Simulation summary

We ran PBEsol+DMFT on Cr3 Ru5 (space group Cmmm) (on the lattice of Cr3Ni5) and found that its Sommerfeld parameter γ is 22.984 mJ/(mol K²).
We ran r2SCAN meta-GGA on TaRhGe (space group P-6m2) and found that its energy above the convex hull is 86 meV/atom, its E$_{coh}$ per atom is 6.29 eV/atom, its density of states at the Fermi level is 0.21 per eV per atom, its Sommerfeld constant without mass enhancement is 1.47 mJ/(mol K²), its mass density is 13.01 g/cm^3 and its formation energy with SOC is -0.528 eV/atom.
We ran r2SCAN meta-GGA on Au4 Ba3 Ca2 Zn2 (space group P$\bar{3}$m1) and found that its energy above the convex hull is 61 meV/atom, its E$_{coh}$ per atom is 3.06 eV/atom, its density of states at the Fermi level is 0.54 per eV per atom, its Sommerfeld constant without mass enhancement is 13.9 mJ/(mol K²), its mass density is 7.02 g/cm^3 and its formation energy with SOC is -0.619 eV/atom.
We ran r2SCAN meta-GGA on Ag2BiO3 (space group Pnn2) and found that its heat capacity C$_v$ at 50 K is 50.4 J/(mol K), its heat capacity C$_v$ at 100 K is 79.8 J/(mol K), its heat capacity C$_v$ at 200 K is 115.2 J/(mol K), its heat capacity C$_v$ at 298 K is 130.8 J/(mol K), its heat capacity C$_v$ at 600 K is 144.6 J/(mol K) and its heat capacity C$_v$ at 1000 K is 147.6 J/(mol K).
We ran r2SCAN meta-GGA on Cu1 Ga1 Zr1 (space group P6$_3$/mmc) and found that its energy above the convex hull is 115 meV/atom, its E$_{coh}$ per atom is 4.54 eV/atom, its density of states at the Fermi level is 0.21 per eV per atom, its Sommerfeld constant without mass enhancement is 1.50 mJ/(mol K²) and its mass density is 7.67 g/cm^3.
When Sc2HfIr9 (space group P4/mmm) is calculated with r2SCAN meta-GGA, the energy above the convex hull is 11 meV/atom, the E$_{coh}$ per atom is 7.26 eV/atom, the density of states at the Fermi level is 1.04 per eV per atom, the Sommerfeld constant without mass enhancement is 29.3 mJ/(mol K²), the mass density is 18.27 g/cm^3 and the formation energy with SOC is -0.710 eV/atom.
We ran r2SCAN meta-GGA on ordered NiGa$_{0.25}$Al$_{0.75}$ (space group R3) and found that its energy above the convex hull is 27 meV/atom, its E$_{coh}$ per atom is 4.61 eV/atom, its density of states at the Fermi level is 0.29 per eV per atom, its Sommerfeld constant without mass enhancement is 1.38 mJ/(mol K²) and its mass density is 6.65 g/cm^3.
When Co1 Ni2 Ti1 (space group I4/mmm) is calculated with r2SCAN meta-GGA, the energy above the convex hull is 57 meV/atom, the E$_{coh}$ per atom is 5.00 eV/atom, the density of states at the Fermi level is 0.36 per eV per atom, the Sommerfeld constant without mass enhancement is 3.44 mJ/(mol K²) and the mass density is 8.04 g/cm^3.
We ran r2SCAN meta-GGA on Ag1 Mn3 Pd4 (space group Pmmm) and found that its energy above the convex hull is 12 meV/atom, its E$_{coh}$ per atom is 4.06 eV/atom, its density of states at the Fermi level is 0.21 per eV per atom, its Sommerfeld constant without mass enhancement is 3.84 mJ/(mol K²) and its mass density is 9.60 g/cm^3.
When Ti4ZrFe5 (space group P4/mmm) (at 6 GPa) is calculated with PBEsol+DMFT, the Sommerfeld parameter γ is 12.04 mJ/(mol K²).
When Ag2 Au5 Zn3 (space group C2/c) is calculated with r2SCAN meta-GGA, the energy above the convex hull is 26 meV/atom, the E$_{coh}$ per atom is 2.88 eV/atom, the density of states at the Fermi level is 0.25 per eV per atom, the Sommerfeld constant without mass enhancement is 5.9 mJ/(mol K²), the mass density is 13.94 g/cm^3 and the formation energy with SOC is -0.155 eV/atom.
We ran r2SCAN meta-GGA on Sc4NiPt3 (space group Pmmm) and found that its energy above the convex hull is 13 meV/atom, its E$_{coh}$ per atom is 5.83 eV/atom, its density of states at the Fermi level is 0.60 per eV per atom, its Sommerfeld constant without mass enhancement is 11.36 mJ/(mol K²), its mass density is 9.92 g/cm^3 and its formation energy with SOC is -1.082 eV/atom.
We ran r2SCAN meta-GGA on Ca2Ni4GeSb3 (space group P-4m2) and found that its energy above the convex hull is 43 meV/atom, its E$_{coh}$ per atom is 3.98 eV/atom, its density of states at the Fermi level is 0.52 per eV per atom, its Sommerfeld constant without mass enhancement is 12.2 mJ/(mol K²), its mass density is 6.68 g/cm^3 and its formation energy with SOC is -0.544 eV/atom.
We ran r2SCAN meta-GGA on ordered Li$_2$PtCd$_{0.5}$Zn$_{0.5}$ (space group P$\bar{4}$m2) and found that its energy above the convex hull is 0.0 meV/atom, its E$_{coh}$ per atom is 3.05 eV/atom, its density of states at the Fermi level is 0.26 per eV per atom, its Sommerfeld constant without mass enhancement is 2.40 mJ/(mol K²), its mass density is 8.44 g/cm^3 and its formation energy with SOC is -0.504 eV/atom.
When Al2 Pt9 Sb1 (space group P4/mmm) is calculated with r2SCAN meta-GGA, the energy above the convex hull is 28 meV/atom, the E$_{coh}$ per atom is 5.62 eV/atom, the density of states at the Fermi level is 0.44 per eV per atom, the Sommerfeld constant without mass enhancement is 12.6 mJ/(mol K²), the mass density is 17.42 g/cm^3 and the formation energy with SOC is -0.521 eV/atom.
When Ce4 Rh4 Si3 (space group C2/c) is calculated with r2SCAN meta-GGA, the energy above the convex hull is 0.0 meV/atom, the E$_{coh}$ per atom is 5.69 eV/atom, the density of states at the Fermi level is 0.87 per eV per atom, the Sommerfeld constant without mass enhancement is 22.4 mJ/(mol K²) and the mass density is 8.05 g/cm^3.
We ran PBEsol+DMFT on Co1 Ni8 (space group I4/mmm) and found that its Sommerfeld parameter γ is 215.55 mJ/(mol K²).
We ran PBEsol+DMFT on a (010)-oriented surface of Ru1 Si1 Ta1 (space group P2$_1$/m) (5.6 Å film) and found that its Sommerfeld parameter γ is 6.960 mJ/(mol K²).
We ran r2SCAN meta-GGA on Ca1 Ga9 Y2 (space group P4/mmm) and found that its energy above the convex hull is 113 meV/atom, its E$_{coh}$ per atom is 3.44 eV/atom, its density of states at the Fermi level is 0.46 per eV per atom, its Sommerfeld constant without mass enhancement is 13.0 mJ/(mol K²) and its mass density is 6.05 g/cm^3.
We ran PBEsol+DMFT on a (001) film of Al1 Pd2 (about 15 Å thick, with Pt for the outermost Pd) and found that its Sommerfeld parameter γ is 2.379 mJ/(mol K²).
We ran r2SCAN meta-GGA on LaAgGa (space group C2/m) and found that its energy above the convex hull is 31 meV/atom, its E$_{coh}$ per atom is 3.75 eV/atom, its density of states at the Fermi level is 0.56 per eV per atom, its Sommerfeld constant without mass enhancement is 3.96 mJ/(mol K²) and its mass density is 7.32 g/cm^3.
When hexagonal delafossite AgFeO$_2$ is calculated with r2SCAN+U, the S$_{vib}$(50 K) is 8.8 J/(mol K), the S$_{vib}$(100 K) is 27.2 J/(mol K), the S$_{vib}$(200 K) is 63.2 J/(mol K), the S$_{vib}$(298 K) is 92.8 J/(mol K), the S$_{vib}$(600 K) is 154.8 J/(mol K) and the S$_{vib}$(1000 K) is 204.0 J/(mol K).
When Cu1 Ga2 Ni1 Y1 (space group I$\bar{4}$m2) is calculated with r2SCAN meta-GGA, the energy above the convex hull is 51 meV/atom, the E$_{coh}$ per atom is 4.18 eV/atom, the density of states at the Fermi level is 0.60 per eV per atom, the Sommerfeld constant without mass enhancement is 7.05 mJ/(mol K²) and the mass density is 7.04 g/cm^3.
We ran r2SCAN meta-GGA on La2FePt3As4 (space group P-4m2) and found that its energy above the convex hull is 122 meV/atom, its E$_{coh}$ per atom is 5.05 eV/atom, its density of states at the Fermi level is 0.46 per eV per atom, its Sommerfeld constant without mass enhancement is 10.9 mJ/(mol K²), its mass density is 10.37 g/cm^3 and its formation energy with SOC is -0.929 eV/atom.